When AlCu₂Pt (space group No. 123) is calculated with MACE-MPA-0 (machine-learned potential), the volume of the unit cell (4 atoms) is 53.21 Å³.